NbRaO3 [Pm-3m], double counting: following, kelvin: 600, wavelength: 633 | r2SCAN+DMFT at 600 K with no U on the anions, paramagnetic | lowest DMFT plasmon energy Ep (most conductive polarization or polarization average): 1.99 eV
LuLaSe3 [Pnma] | r2SCAN+D3(BJ)-ATM | lowest q = 0 optical phonon frequency ν_opt (minus sign if imaginary): 28.85 cm^-1 | mean high-frequency relative permittivity: 7.292 | long-wavelength index of refraction (isotropic average): 2.700
Ni5Mn [Cmmm] | r2SCAN meta-GGA | interband contribution to ε2 at 0.5 eV: 57 | interband contribution to ε2 at 0.75 eV: 44 | interband contribution to ε2 at 1 eV: 39 | interband contribution to ε2 at 1.25 eV: 35 | interband contribution to ε2 at 1.5 eV: 29 | interband contribution to ε2 at 2 eV: 24
LiCa2IO6 [R-3] | r2SCAN meta-GGA | energy above the convex hull: 22 meV atom⁻¹ | crystal binding energy relative to isolated atoms: 4.40 eV/atom | ρ: 4.43 g/cm³ | formation energy per atom including spin-orbit coupling: -1.986 eV/atom